Simulation summary

r2SCAN+U gives MnVP2O7 (space group C2) (at 300 K) a phonon thermal conductivity of 2.7 W/(m·K), a lattice thermal conductivity without isotope scattering of 2.7 W/(m·K), a phonon thermal conductivity for a grain size of 100 nm of 2.3 W/(m·K), a thermal diffusivity of the lattice of 1.1 mm²/s and a CV per unit volume of 2.41 MJ/(m³ K).
DFT (r2SCAN) gives A15 Mo3Pt (space group Pm-3n) (at 600 K) (remark: metallic, and in good metals electrons carry most of the heat; by PBEsol + spin-orbit coupling, their part is 11 W/(m K) at 300 K; the lattice part leaves out scattering by electrons, so may be too high) a phonon thermal conductivity of 5.4 W/(m·K), a lattice thermal conductivity without isotope scattering of 5.6 W/(m·K), a phonon thermal conductivity for a grain size of 100 nm of 4.4 W/(m·K), a thermal diffusivity of the lattice of 2.1 mm²/s, a CV per unit volume of 2.64 MJ/(m³ K) and a mode-heat-capacity-weighted average anharmonic linewidth as a percentage of frequency of 1.7.
r2SCAN+rVV10 predicts that Nd3Au3Bi4 (space group I-43d) (at 600 K) has a phonon thermal conductivity of 0.77 W/(m·K), a lattice thermal conductivity without isotope scattering of 0.79 W/(m·K), a phonon thermal conductivity for a grain size of 100 nm of 0.60 W/(m·K), a thermal diffusivity of the lattice of 0.50 mm²/s, a CV per unit volume of 1.55 MJ/(m³ K) and a mode-heat-capacity-weighted average anharmonic linewidth as a percentage of frequency of 3.3.
r2SCAN+U gives ZnNiFe4O8 (space group R3m) (at 600 K) a κL along a of 9.4 W/(m·K), a κL along b of 9.4 W/(m·K) and a c-axis lattice thermal conductivity of 9.1 W/(m·K).
r2SCAN+U predicts that Ni2FeTaO6 (space group R3) (at 300 K) has a phonon thermal conductivity of 8.2 W/(m·K), a lattice thermal conductivity without isotope scattering of 8.2 W/(m·K), a phonon thermal conductivity for a grain size of 100 nm of 4.7 W/(m·K), a thermal diffusivity of the lattice of 2.7 mm²/s, a CV per unit volume of 3.05 MJ/(m³ K) and a mode-heat-capacity-weighted average anharmonic linewidth as a percentage of frequency of 1.9.
r2SCAN+U predicts that FeOsO4 (space group I4_1md) (at 300 K) has a phonon thermal conductivity of 16 W/(m·K), a lattice thermal conductivity without isotope scattering of 17 W/(m·K), a phonon thermal conductivity for a grain size of 100 nm of 8.9 W/(m·K), a thermal diffusivity of the lattice of 5.7 mm²/s, a CV per unit volume of 2.90 MJ/(m³ K) and a mode-heat-capacity-weighted average anharmonic linewidth as a percentage of frequency of 1.4.
DFT (r2SCAN) gives HfTiN2 (space group P4/mmm) (at 600 K) (remark: metallic, and in good metals electrons carry most of the heat; by r2SCAN, their part is 31 W/(m K) at 300 K; the lattice part leaves out scattering by electrons, so may be too high) a κL along a of 16 W/(m·K), a κL along b of 16 W/(m·K) and a c-axis lattice thermal conductivity of 9.8 W/(m·K).
DFT (r2SCAN) gives CrSiAsO (space group Pmc2_1) (at 600 K) a κL along a of 1.5 W/(m·K), a κL along b of 1.2 W/(m·K) and a c-axis lattice thermal conductivity of 1.3 W/(m·K).
DFT (r2SCAN) predicts that LaZnSbO (space group P4/nmm) (at 300 K) has a κL along a of 4.8 W/(m·K), a κL along b of 4.8 W/(m·K) and a c-axis lattice thermal conductivity of 1.4 W/(m·K).
DFT (r2SCAN) predicts that Y3RuO6 (space group R-3) (at 300 K) has a phonon thermal conductivity of 7.6 W/(m·K), a lattice thermal conductivity without isotope scattering of 7.7 W/(m·K), a phonon thermal conductivity for a grain size of 100 nm of 4.5 W/(m·K), a thermal diffusivity of the lattice of 3.0 mm²/s, a CV per unit volume of 2.53 MJ/(m³ K) and a mode-heat-capacity-weighted average anharmonic linewidth as a percentage of frequency of 1.7.
r2SCAN+U predicts that La2FeSbO7 (space group Imma) (at 300 K) has a phonon thermal conductivity of 2.8 W/(m·K), a lattice thermal conductivity without isotope scattering of 2.8 W/(m·K), a phonon thermal conductivity for a grain size of 100 nm of 2.2 W/(m·K), a thermal diffusivity of the lattice of 1.1 mm²/s, a CV per unit volume of 2.46 MJ/(m³ K) and a mode-heat-capacity-weighted average anharmonic linewidth as a percentage of frequency of 3.7.
r2SCAN+rVV10 gives SrMgBiF (space group P4/nmm) (at 600 K) a κL along a of 1.6 W/(m·K), a κL along b of 1.6 W/(m·K) and a c-axis lattice thermal conductivity of 0.99 W/(m·K).
r2SCAN+rVV10 gives TlNdTe2 (space group R-3m) (at 300 K) a phonon thermal conductivity of 1.3 W/(m·K), a lattice thermal conductivity without isotope scattering of 1.3 W/(m·K), a phonon thermal conductivity for a grain size of 100 nm of 0.96 W/(m·K), a thermal diffusivity of the lattice of 1.1 mm²/s, a CV per unit volume of 1.14 MJ/(m³ K) and a mode-heat-capacity-weighted average anharmonic linewidth as a percentage of frequency of 3.4.
r2SCAN+U gives LiCoPO4 (space group C2/c) (at 300 K) a κL along a of 7.2 W/(m·K), a κL along b of 7.3 W/(m·K) and a c-axis lattice thermal conductivity of 7.4 W/(m·K).
r2SCAN+rVV10 predicts that Ga4SnSb2Se (space group I-42m) (at 300 K) has a κL along a of 12 W/(m·K), a κL along b of 12 W/(m·K) and a c-axis lattice thermal conductivity of 9.6 W/(m·K).
r2SCAN+rVV10 gives Mg2TeSe (space group P3m1) (at 300 K) a κL along a of 12 W/(m·K), a κL along b of 12 W/(m·K) and a c-axis lattice thermal conductivity of 10 W/(m·K).